Simulation summary

Q: What does PBEsol+SOC give for U2N2Se (P-3m1) (remark: doubtful; other calculations of this phase find no net moment)?
A: The magnetic moment is 2.02 μB/formula unit.

Q: What does LDA+SOC give for cubic perovskite FeO3Sr?
A: The magnetic moment is 3.31 μB/formula unit.

Q: What does r2SCAN meta-GGA give for BaMg2Sr6 (P4/mmm, No. 123)?
A: The magnetic moment is 0.00 μB/formula unit.

Q: What does r2SCAN+rVV10 give for Ni2SiTe4 (C2/m)?
A: The magnetic moment is 0.00 μB/formula unit.